Simulation summary

hybrid DFT (HSE06) gives interstitial K in amorphous TeO2 (mean over sites) (remark: this method missed its lab check; a learned potential made the glass; only 3 of 6 sites gave a value) a vertical level above valence band (charge 0 to +1) of 0.56 eV and a vertical level below conduction band (charge 0 to +1) of 3.39 eV.
hybrid DFT (HSE06) predicts that Si on O's site in amorphous La2Si2O7 (mean over sites) (remark: this method missed its lab check; a learned potential made the glass) has a vertical level above valence band (charge -1 to 0) of 3.00 eV, a vertical level below conduction band (charge -1 to 0) of 2.83 eV, a vertical level above valence band (charge -1 to -2) of 5.58 eV, a vertical level below conduction band (charge -1 to -2) of 0.25 eV, a vertical level above valence band (charge -2 to -1) of 3.09 eV and a vertical level below conduction band (charge -2 to -1) of 2.75 eV.
hybrid DFT (HSE06) gives Se replacing N in a-Si–N–O (40 at.% Si, 40 at.% N and 20 at.% O) (mean across sites) (remark: this method missed its lab check in oxides; a learned potential made the glass; only 3 of 6 sites gave a value) a vertical level above valence band (charge +2 to +1) of 1.15 eV, a vertical level below conduction band (charge +2 to +1) of 3.65 eV, a vertical level above valence band (charge 0 to +1) of 0.43 eV and a vertical level below conduction band (charge 0 to +1) of 4.28 eV.
hybrid DFT (HSE06) predicts that W on Nb's site in amorphous Nb2O5 (mean over sites) (remark: this method missed its lab check; a learned potential made the glass; only 1 of 6 sites gave a value) has a vertical level above valence band (charge -2 to -1) of 3.25 eV and a vertical level below conduction band (charge -2 to -1) of 1.19 eV.
hybrid DFT (HSE06) gives Cl replacing O in a-Si–O (33.3 at.% Si and 66.7 at.% O) (mean across sites) (remark: this method missed its lab check; a learned potential made the glass; HSE06 spreads holes too much in silica; only 1 of 6 sites gave a value) a vertical level above valence band (charge +1 to 0) of 7.32 eV and a vertical level below conduction band (charge +1 to 0) of 0.17 eV.
hybrid DFT (HSE06) predicts that H replacing O in a-Sr–Ti–O (20 at.% Sr, 20 at.% Ti and 60 at.% O) (mean across sites) (remark: this method missed its lab check; a learned potential made the glass) has a vertical level above valence band (charge 0 to +1) of 2.58 eV and a vertical level below conduction band (charge 0 to +1) of 2.22 eV.
hybrid DFT (HSE06) gives the Cu interstitial in a-Si–N–O (36.4 at.% Si, 18.2 at.% N and 45.5 at.% O) (mean across sites) (remark: this method missed its lab check in oxides; a learned potential made the glass; HSE06 spreads holes too much in silica; only 1 of 6 sites gave a value) a vertical level above valence band (charge +1 to 0) of 5.40 eV and a vertical level below conduction band (charge +1 to 0) of 0.54 eV.
hybrid DFT (HSE06) gives Ce on Hf's site in amorphous La2Hf2O7 (mean over sites) (remark: this method missed its lab check; a learned potential made the glass) a vertical level above valence band (charge +1 to 0) of 2.40 eV, a vertical level below conduction band (charge +1 to 0) of 2.96 eV, a vertical level above valence band (charge 0 to -1) of 4.56 eV, a vertical level below conduction band (charge 0 to -1) of 0.77 eV, a vertical level above valence band (charge -1 to 0) of 1.86 eV and a vertical level below conduction band (charge -1 to 0) of 3.47 eV.